DFT results

## Ho2MgO4 (Fd-3m)
HSE06 hybrid DFT results
remark: 4f moments left out
net magnetic moment μ: 0.00 μ_B/atom

## NaPt<sub>4</sub>Ga<sub>2</sub> (P4<sub>2</sub>/mnm, tetragonal)
r2SCAN meta-GGA results
net magnetic moment μ: 0.00 μ_B/atom

## SrAuNi<sub>4</sub> (P-6m2, hexagonal)
r2SCAN meta-GGA results
net magnetic moment μ: 0.33 μ_B/atom

## MnPd<sub>2</sub>Au (P4/mmm, tetragonal)
r2SCAN meta-GGA results
net magnetic moment μ: 1.14 μ_B/atom

## MnFe<sub>3</sub>Pd<sub>12</sub> (P4/mmm, tetragonal)
r2SCAN meta-GGA results
net magnetic moment μ: 1.14 μ_B/atom

## Mg<sub>2</sub>RhPd (Fm-3m, cubic)
r2SCAN meta-GGA results
net magnetic moment μ: 0.00 μ_B/atom

## Co<sub>4</sub>Al<sub>3</sub>Ge (Pmmm, orthorhombic), -1% uniaxial strain along [001]
DFT (PBEsol) results
net magnetic moment μ: 0.17 μ_B/atom

## Sr<sub>2</sub>CuAl (R3m, rhombohedral)
r²SCAN+rVV10 results
net magnetic moment μ: 0.07 μ_B/atom

## K<sub>2</sub>CuAsSe<sub>4</sub> (Fddd, orthorhombic)
r2SCAN meta-GGA results
net magnetic moment μ: 0.00 μ_B/atom

## Pt2CoAl2 (I4/mmm), on the lattice of Ru2CoAl2
DFT (PBEsol) results
net magnetic moment μ: 0.32 μ_B/atom

## Cu<sub>2</sub>CdSiSeS<sub>3</sub> (Cm, monoclinic)
r2SCAN meta-GGA results
net magnetic moment μ: 0.00 μ_B/atom

## HgCr<sub>2</sub>Se<sub>3</sub>S (Imm2, orthorhombic)
r2SCAN meta-GGA results
net magnetic moment μ: 0.86 μ_B/atom